compound & symmetry & system & functional & result \\
\hline
Ni$_{3}$Zn$_{2}$O$_{8}$ & #186 & at 300 K & r2SCAN+U & lattice thermal conductivity within one 100 nm grain (a) 9.3 W/(m K); lattice thermal conductivity within one 100 nm grain (b) 9.3 W/(m K); lattice thermal conductivity within one 100 nm grain (c) 4.8 W/(m K) \\
Li$_{2}$RbH$_{3}$ & #139 & - & r2SCAN & electrons per atom (filled shells, Rb 4p) 6.0; band centre from the valence band top (filled shells, Rb 4p) -11.22 eV; electrons per atom (filled shells, H 1s) 1.6; band centre from the valence band top (filled shells, H 1s) -2.24 eV \\
Sn$_{4}$Rh$_{4}$Ba$_{3}$ & #217 & - & r2SCAN & mean Bader basin volume (Ba) 27.2 Å³; mean Bader basin volume (Rh) 22.4 Å³; mean Bader basin volume (Sn) 27.7 Å³ \\
Zn$_{4}$Ni$_{2}$Y & #139 & - & SCAN+rVV10 & calculated band gap 0.0 eV \\